According to r²SCAN, F5GaMg (P2_12_12_1) (at 600 K) has a lattice thermal conductivity κL in the a direction of 2.5 W/m·K, a b-direction phonon thermal conductivity kph of 2.7 W/m·K and a LTC along the c-axis of 1.7 W/m·K.

According to r²SCAN, La6UO12 (R-3) (at 600 K) has a lattice thermal conductivity κL in the a direction of 2.3 W/m·K, a b-direction phonon thermal conductivity kph of 2.3 W/m·K and a LTC along the c-axis of 2.7 W/m·K.

According to r2SCAN+rVV10, Fe2TaTe3 (P2_1/m) (at 600 K) (remark: metallic, and in good metals electrons carry most of the heat; the lattice part leaves out scattering by electrons, so may be too high) has a lattice thermal conductivity of 1.4 W/m·K, a lattice thermal conductivity without isotope scattering of 1.4 W/m·K, a lattice thermal conductivity κL for 100 nm grains of 1.1 W/m·K, a lattice component of thermal diffusivity of 0.80 mm²/s, a CV/V of 1.72 MJ/(m³ K) and a mode-heat-capacity-weighted average anharmonic linewidth as a percentage of frequency of 4.2.

At the r2SCAN+rVV10 level, CaMg5Bi4 (P-3m1) (at 300 K) shows a lattice thermal conductivity of 1.4 W/m·K, a lattice thermal conductivity without isotope scattering of 1.5 W/m·K, a lattice thermal conductivity κL for 100 nm grains of 1.1 W/m·K, a lattice component of thermal diffusivity of 1.0 mm²/s, a CV/V of 1.38 MJ/(m³ K) and a mode-heat-capacity-weighted average anharmonic linewidth as a percentage of frequency of 5.0.

At the r2SCAN+U level, CoMn3O8 (P6_3mc) (at 600 K) shows a lattice thermal conductivity κL in the a direction of 14 W/m·K, a b-direction phonon thermal conductivity kph of 14 W/m·K and a LTC along the c-axis of 12 W/m·K.

According to r2SCAN+U, In2O5V (Pna2_1) (at 300 K) has a lattice thermal conductivity κL in the a direction of 5.3 W/m·K, a b-direction phonon thermal conductivity kph of 4.1 W/m·K and a LTC along the c-axis of 5.5 W/m·K.

According to r²SCAN, AsCoV (Pnma) (at 300 K) has a lattice thermal conductivity κL in the a direction of 15 W/m·K, a b-direction phonon thermal conductivity kph of 16 W/m·K and a LTC along the c-axis of 16 W/m·K.

According to r2SCAN+U, BiFeIn2O6 (R3) (at 600 K) has a lattice thermal conductivity of 2.3 W/m·K, a lattice thermal conductivity without isotope scattering of 2.3 W/m·K, a lattice thermal conductivity κL for 100 nm grains of 1.9 W/m·K, a lattice component of thermal diffusivity of 0.76 mm²/s, a CV/V of 3.03 MJ/(m³ K) and a mode-heat-capacity-weighted average anharmonic linewidth as a percentage of frequency of 7.4.